{"compound": "CuMnO3", "space_group": "P-1", "method": "DFT-r2SCAN", "unit cell volume [Å³]": 96.30, "number of atoms in the cell": 10}
{"compound": "monoclinic Ag2CuRhO4", "space_group": "P2/m", "method": "DFT-r2SCAN", "unit cell volume [Å³]": 97.84, "number of formula units Z": 1, "volume per atom [Å³]": 12.23}